Computed values

GAM predicts that the point defect Zr_{Y} in Y3Ni6Al2 intermetallic in Im-3m, #229 (1 in 12) (remark: doubtful: it includes the strain energy of another functional's geometry) has a substitution energy of -0.21 eV. Measurements on NaCaPO4 (buchwaldite) find a density of 3.21 g/cm³. r2SCAN gives NaCaPO4 in Cmcm, #63 a ρ_calc of 2.99 g/cm3, an energy above the lowest-energy combination of other phases of 11 meV atom⁻¹ and a cohesion energy of 5.42 eV per atom. r²SCAN+rVV10 shifted to the HSE06 gap gives SrSe3 (strontium selenide) in P-42_1m, #113 an ordinary index no at 589 nm (E ⊥ c) of 3.34 and a real part of the refractive index for E ∥ c at 589 nm of 3.16. When Mo (Im-3m) is measured, the C11 is 469 GPa (bcc (A2)) and the C12 is 179 GPa (single crystal). r²SCAN0 gives Mo in Im-3m, #229 an elastic stiffness coefficient c11 of 562 GPa, an elastic stiffness coefficient c12 of 169 GPa and an elastic stiffness coefficient c13 of 169 GPa. r²SCAN with HSE06 band edges predicts that Br on S's site in NdPS in Pnma (site 4c at 0.48 0.25 0.69, in the growth that favours it most) has a formation energy (EF = Eg/2) of -0.18 eV. r²SCAN+rVV10 gives DySBr in Pmmn, #59 (at 300 K) a median free path ℓ of the phonons that carry heat of 16 nm, a median heat-carrier speed of 1.7 km s⁻¹ and a median lifetime of heat-carrying phonons of 11 ps. r2SCAN gives NbPdBi intermetallic in I4/mmm, #139 a Drude plasma frequency of 5.16 eV, a vF,rms of 5.27 ×10⁵ m/s, a resistivity–mean free path product (ρλ) of 10.6 ×10⁻¹⁶ Ω m², a lowest Drude plasma frequency of 2.62 eV, a maximum plasma energy ħω_p of 6.05 eV and a product of bulk resistivity and mean free path (ρ0λ) along the optimal axis of 7.89 ×10⁻¹⁶ Ω m². r2SCAN predicts that Y2ON in R-3m has an enthalpy of formation of -2.59 eV per atom. r²SCAN+U gives NiV2O5 in C2/c a largest local moment of 1.67 μ_B, a magnetisation μ0M of 0.00 T and a ferromagnetic stabilization energy relative to the lowest competing magnetic order of -1 meV per magnetic atom. r²SCAN+U predicts that CrTaO4 (chromium tantalum oxide) in P2/m, #10 has an enthalpy of formation of -2.79 eV per atom. r2SCAN predicts that CaMg2Zn10 in Fmmm has a mean Bader basin volume V_Bader of Ca of 14.2 Å³, a mean Bader basin volume V_Bader of Mg of 6.3 Å³ and a mean Bader basin volume V_Bader of Zn of 19.0 Å³. r2SCAN predicts that Nb2Co2Pt in P4/mbm (remark: The state that began with all its spins parallel has moments of quite other sizes, and lies 11 meV per spin above this order in r2SCAN, which is far less than in the model. So its spins don't follow the model, and none of these values can be relied on) has an AFM–PM transition temperature TN of 158 K, a mean-field critical temperature of 237 K, a paramagnetic Curie temperature θp of 88 K, an energy width of the spin-wave spectrum of 264 meV and a spin-wave velocity vsw (maximum) of 59 km s⁻¹. Measurements on GaAs (cubic, F-43m) find a formation enthalpy of -72 kJ/mol, or -0.373 eV/atom. r²SCAN+rVV10 predicts that GaAs (gallium arsenide) in Pnnm, #58 has an enthalpy of formation of -0.35 eV per atom. r2SCAN predicts that Y2Au2Sn intermetallic in P4_2/mnm, #136 has an Y 4d PDOS at EF (states/eV/Y atom) of 0.46, an Au 5d PDOS at EF (states/eV/Au atom) of 0.037, a Sn 5s PDOS at EF (states/eV/Sn atom) of 0.028 and a Sn 5p PDOS at EF (states/eV/Sn atom) of 0.27. r²SCAN+rVV10 predicts that BaCuSb (barium copper antimonide) in P6_3/mmc, #194 has a Sb 5p orbital occupancy per atom of 4.7 and a DOS-weighted average of E − EF over occupied Sb 5p states of -2.59 eV. r2SCAN gives Mg2PtO4 (magnesium platinum oxide) in Imma, #74 a mh* along a of 1.3 m0, a mh* (∥ c) of 1.5 m0 and a b-axis hole effective mass of 2.8 m0.